Simulation summary

DFT-r2SCAN run on CuTiF6 (P-1) finished: net moment = 0.00 μB/formula unit
DFT-r2SCAN run on PbTaSe2 (P-6m2) finished: net moment = 0.00 μB/formula unit
DFT-r2SCAN run on Li2GeSiO4 (Cm) finished: magnetic moment per formula unit = 0.00 μB
r2SCAN+U run on GaAl3O6 (R3) finished: magnetic moment = 0.00 μB/formula unit
revPBE run on Co3Pt3Cu2 (R3m) (remark: another spin order may be lower) finished: net moment = 6.15 μB/formula unit
DFT-r2SCAN run on Ca3SbN (R-3m) finished: magnetic moment = 0.00 μB/formula unit
DFT-PBEsol run on Co5PdMn2 (R3m) (remark: another spin order may be lower) finished: magnetic moment = 8.34 μB per formula unit
DFT-PBEsol run on TiMnIrRu (P42/mmc) (remark: another spin order may be lower) finished: magnetic moment per formula unit = 3.84 μB
SCAN run on Ce3Ga3Ge2O10S3 (P-62c) (remark: in its own antiferromagnetic order) finished: magnetic moment per formula unit = 0.00 μB
r2SCAN+rVV10 run on In2PoSe2 (R3m) finished: net magnetic moment = 0.00 μB/formula unit
PBE+U run on TlFeInO3 (Pnma) finished: total spin moment = 0.00 μB per formula unit
DFT-r2SCAN run on MnGa3 (Pm-3m) finished: net magnetic moment per formula unit = 3.8 μB
DFT-r2SCAN run on Na2SiTeO6 (R3) finished: magnetic moment = 0.00 μB per formula unit
DFT-PBE run on Li4Co3Si (R32) (remark: another spin order may be lower) finished: net magnetic moment = 2.77 μB per formula unit
DFT-PBE run on MnFeCo2Ni4 (P-4m2) (remark: another spin order may be lower) finished: magnetic moment per formula unit = 11.53 μB
DFT-PBE run on ZrMn4In8 (I4/mmm) (remark: another spin order may be lower) finished: magnetic moment per formula unit = 11.95 μB